Simulation summary

- orthorhombic BiTi8O7 [Cmmm]: r²SCAN (remark: the magnetic order is undecided) net moment 0.00 μB per formula unit
- orthorhombic Hf5VPd4 [Cmmm]: GGA-PBEsol (remark: another spin order may be lower) magnetic moment per formula unit 1.25 μB
- orthorhombic Ag2Ir3Te9 [Cmcm]: r²SCAN net moment 0.00 μB per formula unit
- cubic Lu2ZnSe4 [Fd-3m]: HSE06+D3 total spin moment 0.00 μB/formula unit